Within r2SCAN, GaIn2Au4Sr2 in I4/mmm is found to have an absorptive part of the interband relative permittivity at 0.5 eV of 38, an absorptive part of the interband relative permittivity at 0.75 eV of 32, an absorptive part of the interband relative permittivity at 1 eV of 38, an absorptive part of the interband relative permittivity at 1.25 eV of 22, an absorptive part of the interband relative permittivity at 1.5 eV of 15 and an absorptive part of the interband relative permittivity at 2 eV of 9.9.